At the r2SCAN meta-GGA level, AgSbSe₂ in R3̄m, #166 shows a unit-cell volume (hexagonal axes, Z = 3) of 286.2 Å³.

According to r2SCAN meta-GGA, TiNb in Pm-3m has a volume of the conventional unit cell of 34.64 Å³ and a number of formula units Z of 1.

At the r2SCAN+rVV10 level, BaAgCmTe3 in Cmcm shows a cell volume V of 785.3 Å³ and a number of atoms in the cell of 24.

At the DFT (PBEsol) level, IrTi7 in I4/mmm shows a conventional cell volume of 253.3 Å³ and a number of formula units Z of 2.